compound	space group	case	functional	mean isomer shift against α-iron [mm/s]
Ti2Fe2CoIrAl2	P-4m2	57Fe Mössbauer spectroscopy	r2SCAN	0.15